With r²SCAN, we obtain for Ga$_2$PtCaO$_5$ in P1, No. 1 a volume of the conventional unit cell (9 atoms) of 112.4 Å³.
Calculations on MnLa$_{16}$O$_{16}$Se$_3$S$_8$ in Fmm2, No. 42 with r²SCAN yield a volume of the conventional unit cell (176 atoms) of 3604 Å³.